DFT results

Cs3RbLi2P2 in Pm, +3% uniaxial strain along [100]
functional: r2SCAN
longest distance from Cs to its first shell of neighbours: 4.457 Å
mean transverse strain: -1.171 %